Calculated properties

## monoclinic Ba2Si3O8 (P2_1, No. 4), hydrogen interstitial (H_i)
DD-RSH-CAM results
ε(+1/-1) − E_v: 6.14 eV
E_c − ε(+1/-1): 2.63 eV

## CsAlH2 (Cmcm)
r²SCAN shifted to the HSE06 gap results
a-axis refractive index at 589 nm: 2.05
refractive index at 589 nm for light polarized along b: 2.07
refractive index along the c axis at 589 nm: 2.74

## PuZrB4 (P6/mmm)
DFT-r2SCAN results
magnetic moment per atom: 0.00 Bohr magnetons per atom

## orthorhombic Mn3V2O8 (Cmce, No. 64)
r²SCAN+U results
MFP above which phonons contribute half of κ_L at 300 K from the Boltzmann transport equation with r²SCAN+U: 37.1 nm
four-phonon scattering fraction for heat-carrying modes at 300 K from the Boltzmann transport equation with r2SCAN+U: 5.6 %
gain in phonon thermal conductivity at 300 K with a single isotope per element (r2SCAN with a Hubbard U): 0 %

## trigonal AgMn2Cl6 (P-31m, No. 162)
r²SCAN+U results
ε′(633 nm): 2.4
imaginary part of the dielectric constant at a wavelength of 633 nm: 0.66

## triclinic C19H17NS (P-1, No. 2)
r²SCAN+rVV10 results
shortest C–H distance: 1.08 Å
shortest C–N distance: 1.33 Å
shortest H–S distance: 1.35 Å
nearest-neighbour C–C distance: 1.39 Å

## trigonal RbGeIO6 (P312, No. 149)
DFT-r2SCAN results
maximum squared thickness-shear coupling factor: 0.0 %
maximum effective transverse piezoelectric coefficient e_31,f: 0.03 C m⁻²
maximum energy harvesting figure of merit: 0.01 GPa

## SrHfO3(001)/CoF2(100) interface
r²SCAN+rVV10 with HSE06 band edges results
hole barrier from SrHfO3 into CoF2: -0.466 eV
electron barrier from CoF2 into SrHfO3: 0.309 eV

## monoclinic La2GaN3(001) surface (C2/c, No. 15), terminated by N over La
DFT-r2SCAN results
surface energy γ: 1.37 J/m^2

## InHfOx glass (In:Hf = 71:29)
r²SCAN with HSE06's shift results
remark: a learned potential made the glass
n(633 nm): 2.095

## tetragonal GaAl2P2As (I-4m2, No. 119), +1.5% biaxial strain in the (001) plane
GFN1-xTB (tight binding) results
volume: 22.1 Å^3/atom

## InGa3As4 (I-42m)
DFT-PBEsol results
lowest Γ-point phonon frequency excluding acoustic modes (imaginary reported as negative): 63.62 1/cm

## tetragonal FeNi6Ga (P4/mmm, No. 123)
DFT-r2SCAN results
incompressibility: 206 GPa

## monoclinic NaTl2ScCl6 (P2_1/c, No. 14)
r²SCAN+rVV10 results
shortest Sc–Cl distance: 2.48 Å
shortest Na–Cl distance: 2.71 Å
shortest Tl–Cl distance: 3.20 Å

## ScTi3 (Pmmn)
DFT-r2SCAN results
mean Sc Bader volume: 12.9 Å3
mean Ti Bader volume: 21.0 Å3

## Fe2Co5Ge (Pbam)
DFT-r2SCAN results
V_zz at the Fe nucleus: -2.50 ×10²¹ V/m²
η of the EFG at Fe: 0.36
V_zz at the Ge nucleus: 2.59 ×10²¹ V/m²
η of the EFG at Ge: 0.63
abs(C_Q) for Ge: 12.3 MHz
highest NQR transition frequency for Ge: 1.98 MHz